compound & space group & theory & result \\
\hline
Y$_{3}$Mg$_{9}$Pd$_{2}$ & Immm & r2SCAN & resistivity times mean free path along worst axis 20.9 ×10⁻¹⁶ Ω m² \\
ZnGa$_{6}$Al$_{2}$ & P$\bar{6}$m2 & r2SCAN & resistivity times mean free path along worst axis 6.55 ×10⁻¹⁶ Ω m² \\
Fe$_{5}$Ni$_{2}$Pt & I4/mmm & r2SCAN & resistivity times mean free path along worst axis 12.9 ×10⁻¹⁶ Ω m²; spin polarisation of current 54 % \\
SrCa$_{7}$Mg$_{5}$ & Imm2 & r2SCAN & resistivity times mean free path along worst axis 26.5 ×10⁻¹⁶ Ω m² \\
Nb$_{2}$Au & P4/nmm & r2SCAN & resistivity times mean free path along worst axis 12.8 ×10⁻¹⁶ Ω m² \\
La$_{4}$BiSe$_{2}$S & Imma & r²SCAN+rVV10 & resistivity times mean free path along worst axis 30.1 ×10⁻¹⁶ Ω m² \\
Ir3In2S2 & R-3m & r2SCAN & resistivity times mean free path along worst axis 19.0 ×10⁻¹⁶ Ω m² \\
Sc4ZrN4 & I4/m & r2SCAN & resistivity times mean free path along worst axis 28.4 ×10⁻¹⁶ Ω m² \\
Sc8IrIn2 & Immm & r2SCAN & resistivity times mean free path along worst axis 52.9 ×10⁻¹⁶ Ω m²; spin polarisation of current 20 % \\
Sc3PtIn2 & Cmmm & r2SCAN & resistivity times mean free path along worst axis 25.9 ×10⁻¹⁶ Ω m² \\
Ta$_{3}$Ru$_{4}$Ge & Pmmm & r2SCAN & resistivity times mean free path along worst axis 27.2 ×10⁻¹⁶ Ω m² \\
Y$_{7}$Pt$_{3}$ & P6$_{3}$mc & r2SCAN & resistivity times mean free path along worst axis 40.8 ×10⁻¹⁶ Ω m²; spin polarisation of current 14 % \\
ScHf$_{4}$In & Cmmm & r2SCAN & resistivity times mean free path along worst axis 28.0 ×10⁻¹⁶ Ω m²; spin polarisation of current 11 % \\
Ta$_{2}$FeRh$_{9}$ & P4/mmm & r2SCAN & resistivity times mean free path along worst axis 13.7 ×10⁻¹⁶ Ω m²; spin polarisation of current -4 % \\
Y2HfIr4Ga3 & P-4m2 & r2SCAN & resistivity times mean free path along worst axis 47.9 ×10⁻¹⁶ Ω m² \\
beta-TiCu$_{4}$ & - & r2SCAN & resistivity times mean free path along worst axis 19.8 ×10⁻¹⁶ Ω m² \\
Ba$_{2}$Au$_{4}$In$_{3}$Sb & P$\bar{4}$m2 & r2SCAN & resistivity times mean free path along worst axis 52.7 ×10⁻¹⁶ Ω m² \\
MoFeIr$_{6}$ & P4/mmm & r2SCAN & resistivity times mean free path along worst axis 14.0 ×10⁻¹⁶ Ω m² \\
Sc$_{2}$MgAg & P4/mmm & r2SCAN & resistivity times mean free path along worst axis 44.7 ×10⁻¹⁶ Ω m² \\
AgFeO3 & R-3 & r²SCAN+U & resistivity times mean free path along worst axis 133 ×10⁻¹⁶ Ω m²; spin polarisation of current 100 % \\
Hf$_{2}$NbZn$_{3}$ & P4/mmm & r2SCAN & resistivity times mean free path along worst axis 55.2 ×10⁻¹⁶ Ω m² \\
DyPdSn & Pnma & r2SCAN & resistivity times mean free path along worst axis 26.3 ×10⁻¹⁶ Ω m² \\
Nb$_{4}$C$_{3}$As & P6$_{3}$/mmc & r2SCAN & resistivity times mean free path along worst axis 23.8 ×10⁻¹⁶ Ω m² \\
Ir$_{2}$InSi & P2/m & r2SCAN & resistivity times mean free path along worst axis 19.5 ×10⁻¹⁶ Ω m² \\